Calculated properties

Compound  Symmetry  Functional  Unit cell volume [Å³]  Number of atoms in the cell
Sr2OI2  Ibam, no. 72  WC  614.0  20
Na3Ba3Sb2Bi  P-62m  DFT (r2SCAN)  325.6  9